First-principles data

| Formula | Symmetry | Functional | Total spin moment [μB per formula unit] |
|---|---|---|---|
| ScPt3Ga6 | P63/mcm | r2SCAN | 0.00 |
| Th3P4-type Gd3S4 | - | r2SCAN | 0.00 |